Formula	Symmetry	Method	Result
Pa7Te	Fm-3m, #225	r²SCAN	ωp 5.04 eV; square root of the mean-square Fermi velocity 4.06 ×10⁵ m/s; product of electrical resistivity ρ and carrier mean free path λ 8.62 ×10⁻¹⁶ Ω m²
Rh5CuAl6	Immm, #71	r²SCAN	ωp 4.39 eV; square root of the mean-square Fermi velocity 5.92 ×10⁵ m/s; product of electrical resistivity ρ and carrier mean free path λ 16.7 ×10⁻¹⁶ Ω m²; min. plasma freq. 3.47 eV; largest principal value of ωp 5.17 eV; best-axis ρλ 11.1 ×10⁻¹⁶ Ω m²